Calculated properties

We ran PET-OMat-S (machine-learned potential) on Sn2PbSi (#160) and found that its unit cell volume (hexagonal axes, Z = 3) is 407.4 Å³.
We ran DFT (PBEsol) on fluorite-type IrO2 and found that its cell volume (12 atoms) is 117.2 Å³.
We ran DFT-LDA on Pb4Sn4S4TeSe3 (#139) and found that its cell volume is 833.1 Å³, its number of atoms in the cell is 32 and its volume per atom is 26.03 Å³.
We ran PET-OMAD-S (machine-learned potential) on LaLuRh5B4 (#42) and found that its unit cell volume (44 atoms) is 593.1 Å³.